Formula	Symmetry	Method	Result
Sr₂AgN	Cmcm	r2SCAN	interband ε2 (3 eV) 6.3; interband ε2 (5 eV) 3.0
YRh4ZnAl2	P4/mmm	r2SCAN	interband ε2 (0.5 eV) 26; interband ε2 (0.75 eV) 25; interband ε2 (1 eV) 26; interband ε2 (1.25 eV) 26; interband ε2 (1.5 eV) 26; interband ε2 (2 eV) 22
Ce₂Ir₅B₂	R3̄m	r2SCAN	interband ε2 (3 eV) 20; interband ε2 (5 eV) 9.1
Sr₅In₉	R3̄m	r2SCAN	interband ε2 (3 eV) 11; interband ε2 (5 eV) 4.0